{"compound": "LiBa2LuSi2", "space_group": "P-4m2", "method": "r2SCAN+rVV10", "unit cell volume [Å³]": 172.4, "number of formula units Z": 1}
{"compound": "YAu2SnAl", "space_group": "P4/nmm", "method": "LAK", "volume of the unit cell (Z = 2) [Å³]": 220.0}
{"compound": "SmMnO3", "space_group": "Pnma", "method": "r2SCAN+U", "unit-cell volume [Å³]": 236.2, "number of formula units Z": 4}
{"compound": "NbNi2Al3", "space_group": "P4/mmm", "method": "r2SCAN meta-GGA", "conventional cell volume [Å³]": 79.98, "number of formula units Z": 1}
{"compound": "Zn3Ge", "space_group": "Immm", "method": "DFT (PBEsol)", "cell volume (Z = 2) [Å³]": 127.0}
{"compound": "YRhPdAu", "space_group": "Pmmm", "method": "r2SCAN meta-GGA", "unit cell volume [Å³]": 69.64, "number of atoms in the cell": 4}
{"compound": "RbPuSiSe4", "space_group": "P-1", "method": "r2SCAN+rVV10", "unit cell volume [Å³]": 407.1, "number of formula units Z": 2, "volume per atom [Å³]": 29.08}
{"compound": "Ga2AsSb", "space_group": "P3m1", "method": "DFT (PBE)", "unit cell volume [Å³]": 108.6, "number of formula units Z": 1}
{"compound": "vacancy-ordered double perovskite Cs2TeI6", "method": "r2SCAN meta-GGA", "volume of the conventional unit cell [Å³]": 1683, "number of formula units Z": 4, "volume per atom [Å³]": 46.74}
{"compound": "Pb2Si6C5Ge3", "space_group": "P3m1", "method": "PET-MAD-S 1.6 (machine-learned potential)", "unit cell volume (Z = 1) [Å³]": 257.9}
{"compound": "Ge3Sn", "space_group": "P3m1", "method": "PET-OMAD-S (machine-learned potential)", "unit-cell volume [Å³]": 205.3, "number of formula units Z": 2}
{"compound": "CaThBr6", "space_group": "C2/m", "method": "r2SCAN+D3(BJ)", "cell volume V (16 atoms) [Å³]": 570.4, "volume per atom [Å³]": 35.65}
{"compound": "CaV4O8", "space_group": "Cm", "method": "r2SCAN+U", "cell volume V (26 atoms) [Å³]": 290.9}
{"compound": "CsRbPtH2", "space_group": "R3m", "method": "r2SCAN meta-GGA", "unit-cell volume (hexagonal axes) [Å³]": 456.6, "number of formula units Z": 3}
{"compound": "CuIn2PS2", "space_group": "I-4m2", "method": "WC", "cell volume V (12 atoms) [Å³]": 272.8}
{"compound": "Ba2BiSb2", "space_group": "Immm", "method": "r2SCAN meta-GGA", "volume of the conventional unit cell [Å³]": 373.1, "number of atoms in the cell": 10}
{"compound": "orthorhombic SrSnO3", "space_group": "Pnma", "method": "r2SCAN meta-GGA", "cell volume V [Å³]": 265.1, "number of formula units Z": 4, "volume per atom [Å³]": 13.26}
{"compound": "Sr3PbTe4", "space_group": "P4/mmm", "method": "r2SCAN+rVV10", "unit-cell volume [Å³]": 291.0, "number of formula units Z": 1}
{"compound": "LaNi4Sn2", "space_group": "I4/mcm", "method": "DFT (PBE)", "unit-cell volume (Z = 4) [Å³]": 477.1}
{"compound": "ScInZn2Rh2O8", "space_group": "C2/m", "method": "HSEsol", "volume of the unit cell (28 atoms) [Å³]": 314.6}
{"compound": "Sn3STe2", "space_group": "Cm", "method": "r2SCAN meta-GGA", "unit-cell volume [Å³]": 366.0, "number of formula units Z": 2}
{"compound": "Ni4Cu5Sn3", "space_group": "P3m1", "method": "DFT (PBEsol)", "conventional cell volume [Å³]": 157.7, "number of atoms in the cell": 12}
{"compound": "Ba4RhAuCl2", "space_group": "P2/m", "method": "r2SCAN+rVV10", "volume of the unit cell [Å³]": 272.2, "number of atoms in the cell": 8}
{"compound": "VSn2S2Te2Se2", "space_group": "C2/m", "method": "rev-vdW-DF2", "volume of the unit cell [Å³]": 454.5, "number of atoms in the cell": 18}
{"compound": "MnPtNi6", "space_group": "P4/mmm", "method": "MACE-MPA-0 (machine-learned potential)", "volume of the conventional unit cell [Å³]": 94.53, "number of formula units Z": 1}
{"compound": "MnCo4Ga3", "space_group": "R-3m", "method": "HSE06 hybrid DFT", "remark": "doubtful: the run may have ended in a false, metastable or unconverged electronic or spin state", "cell volume (hexagonal axes) [Å³]": 320.5, "number of formula units Z": 3}
{"compound": "PdSn4", "space_group": "Ccce", "method": "PET-OMat-S (machine-learned potential)", "volume of the conventional unit cell (Z = 4) [Å³]": 498.2}
{"compound": "InGa2PSb2", "space_group": "P3m1", "method": "r2SCAN meta-GGA", "unit cell volume [Å³]": 167.6, "number of formula units Z": 1}
{"compound": "Sc3GaAl2N6", "space_group": "P3m1", "method": "MACE-MPA-0 (machine-learned potential)", "unit cell volume (12 atoms) [Å³]": 152.2, "volume per atom [Å³]": 12.68}
{"compound": "Cs3CdCl5", "space_group": "I4/mcm", "method": "r2SCAN+rVV10", "unit cell volume (Z = 4) [Å³]": 1239, "volume per atom [Å³]": 34.43}
{"compound": "Hf2Si", "space_group": "I4/mcm", "method": "rev-vdW-DF2", "unit cell volume [Å³]": 222.9, "number of formula units Z": 4}
{"compound": "Zn2SiO4", "space_group": "Pbam", "method": "rigid-ion Morse (force field)", "unit cell volume [Å³]": 128.4, "number of formula units Z": 2}